First-principles data

Cl6GeMn2 [C2/m] by r2SCAN+U+rVV10 => quadrupole coupling size (Ge) 10.4 MHz, highest NQR line (Ge) 1.71 MHz
cubic CsF(100) covered by cubic CdSe(110) by r2SCAN+rVV10 with HSE06 band edges => valence offset (film less substrate) 2.92 eV, conduction offset (film less substrate) -3.03 eV
MoB3 (molybdenum triboride) [C2/m] by HSE03+SOC => calculated band gap 0.00 eV
Br6HgNi2 [P-31m] by r2SCAN+U+rVV10 => hole mass (in the ab plane) 1.4 m_e, hole mass (along c) 2.0 m_e
huntite-type ytterbium aluminum borate by r²SCAN => electrons per atom (filled shells, B 2p) 1.0, band centre from the valence band top (filled shells, B 2p) -4.78 eV, electrons per atom (filled shells, O 2p) 5.0, band centre from the valence band top (filled shells, O 2p) -3.02 eV
ordered TiTe0.5Se0.5 [P21/c] by HSE => calculated least direct gap 0.58 eV
fergusonite yttrium niobate(0 1 0) surface, terminated by 2 O over Y by r²SCAN => surface energy 0.81 J/m2
MnGaSn2S5 [Cmc21] by r2SCAN+rVV10 => largest spin moment within a sphere 3.72 μB, best other order less best altermagnet -19 meV per magnetic atom
amorphous Si47Hf32Y21 oxide by r2SCAN+rVV10 (remark: a learned potential made the glass) => density 5.19 g/cm³
hexagonal Sr(10-11)/cubic Mo3Ge(110) stack by r2SCAN+rVV10 => work of separation 2.36 J/m², shortest distance across 3.21 Å, contact potential -1.37 eV
Y3ScGe2C [Immm] by r²SCAN => energy of formation -0.89 eV/atom
CdPb2SeTe2 [P-3m1], neutral tellurium vacancy defect, 24-atom supercell, elemental reference states by r2SCAN+rVV10+SOC (remark: doubtful: it includes the strain energy of another functional's geometry) => defect formation energy 2.12 eV
CaBi2Ta2O9 [Cmc21] by r²SCAN => mean Bader basin volume (Ca) 11.1 Å³, mean Bader basin volume (Bi) 19.0 Å³, mean Bader basin volume (Ta) 9.1 Å³, mean Bader basin volume (O) 13.3 Å³
NaCl-type magnesium telluride, under biaxial strain of +1.5% in the (111) plane by GGA-PBEsol (remark: without LO-TO splitting) => top optical phonon 147 cm-1; vs expt.: unstrained MgTe (phase not stated): zone-centre TO phonon = 235 cm⁻¹ (300 K, Raman spectroscopy)
Al3NP2 [P-4m2] by HSE => calculated widest gap near the Fermi level 1.116 eV, calculated gap between filled and empty levels 1.116 eV
CuSb3Sn2 [Cc] by r2SCAN+rVV10 => elastic constant (C44) 20.0 GPa, elastic constant (C55) 21.2 GPa, elastic constant (C66) 25.6 GPa, elastic constant (C15) 7.2 GPa, elastic constant (C25) -6.8 GPa, elastic constant (C35) -0.2 GPa